Simulation summary

Task: estimate the r²SCAN result for monoclinic Sc2Cr4In3C3 [C2/c, #15].
Answer: net magnetic moment μ 0.00 μ_B/atom